Task: estimate the PET-OMat-S (machine-learned potential) result for tetragonal ZnAl₂Te₄ in P4̄2m.
Answer: cell volume (7 atoms) 220.3 Å³